Simulation summary

Within r2SCAN, CaFe2Ge4La (P1) is found to have a magnetic moment per atom of 0.0 μB per atom. Within r2SCAN+U, CaFeO14P4V (P1) is found to have a local magnetic moment on Fe of 4.02 Bohr magnetons and a local magnetic moment on V of -1.54 Bohr magnetons.